Computed values

- RuAl$_{2}$(101) with a tetragonal MoO$_{2}$(100) overlayer: r²SCAN+rVV10 minimum distance across the interface d$_{min}$ 1.82 angstrom, interface dipole potential step ΔV 1.64 eV
- crystalline Os3Pt on amorphous HfSiO4 with 2 O/nm² between them: r2SCAN meta-GGA (remark: a learned potential made the glass) vacuum WF of the gate electrode with the dielectric removed 5.698 eV, rigid work of separation 1.013 J m⁻²
- hexagonal PrErH$_{2}$Cl$_{4}$ (No. 187), missing H atom (V$_{\mathrm{H}}$), 1f site at (2/3, 1/3, 0.5): r²SCAN+rVV10 with HSE06 band edges (remark: further charges may be stable) N$_{unpaired}$ (q = +1) 0.00, N$_{unpaired}$ (q = 0) 1, N$_{unpaired}$ (q = -1) 0.00
- trigonal Mg$_{5}$ZnSe$_{2}$Te$_{4}$ (No. 156): HSE06 hybrid DFT ΔH$_{f}$ -1.07 eV atom⁻¹
- monoclinic WMo$_{3}$S$_{3}$Te$_{5}$ (No. 6), P-on-S substitution (P$_{\mathrm{S}}$) (site 1 of 3), dopant: P, 16.7%: SCAN+rVV10 computed max. energy gap near E$_{F}$ 0.360 eV, computed HOMO-LUMO gap 0.000 eV
- CaYRhPt (P4mm): r2SCAN meta-GGA free-carrier plasma frequency 2.64 eV, square root of the mean-square Fermi velocity 4.34 ×10⁵ m/s, bulk resistivity × electron mean free path 36.3 ×10⁻¹⁶ Ω m², lowest free-carrier plasma energy 2.13 eV, ω$_{p}$,max 3.44 eV, ρλ along the most favorable axis 25.2 ×10⁻¹⁶ Ω m²
- trigonal Li$_{2}$PuAt$_{6}$ (No. 162): r²SCAN+rVV10 magnitude of the spin contribution to the plutonium magnetic moment in the presence of SOC 4.44 μB
- monoclinic Tl$_{2}$BaSn$_{2}$Se$_{4}$ (No. 12): r²SCAN+rVV10 DOS-weighted average of E − E$_{VBM}$ over occupied Sn 5s states -6.85 eV, per-atom electron population of the occupied Sn(5p) states 2.1, per-atom electron population of the occupied Se(4p) states 4.7, DOS-weighted average of E − E$_{VBM}$ over occupied Se 4p states -2.75 eV
- brownmillerite Sr$_{2}$In$_{2}$O$_{5}$ (No. 46), neutral missing O atom (V$_{\mathrm{O}}$), Wyckoff position 8c at (0.14, 0.08, 0.44), O-rich limit: r2SCAN meta-GGA E$_{f}$ (unrelaxed) 4.05 eV, change in net magnetic moment 0.0 μB
- hexagonal BaCaPd$_{8}$B$_{2}$ (No. 191): r2SCAN meta-GGA abs(C$_{Q}$) for Ca 3.12 MHz, highest ν$_{NQR}$(Ca) 0.670 MHz, principal component of the electric field gradient at the boron site -0.66 ×10²¹ V/m², asymmetry parameter η of the B EFG tensor 0.00, abs(C$_{Q}$) for B 0.648 MHz, highest ν$_{NQR}$(B) 0.324 MHz
- rhombohedral Mg$_{2}$RuIn$_{3}$ (No. 166): HISS bulk elastic modulus 83 GPa
- rhombohedral BaSbO$_{3}$ (No. 148): r²SCAN shifted to the HSE06 gap computed absorption threshold measured from the band-gap energy 1.19 eV, direct absorption onset at α = 10 μm⁻¹ 2.73 eV, linear absorption coefficient (direct transitions, 589 nm) 0.00 per μm, η$_{max}$ of an ideal 0.5 μm thick solar cell (direct transitions only) 4.1 %
- AgAu2Cu5 (Cmmm): EAM (force field) volume per atom 14.0 Å^3/atom
- Sm2CN2O2 (P-3m1): r2SCAN meta-GGA volume per atom 14.9 Å^3/atom
- monolayer WS2 on IrTe2: r²SCAN+rVV10 WF of the contact 5.115 eV
- monoclinic La$_{6}$RhSe$_{3}$S$_{2}$ (No. 12): r²SCAN+rVV10 ρλ along the worst axis 41.5 ×10⁻¹⁶ Ω m²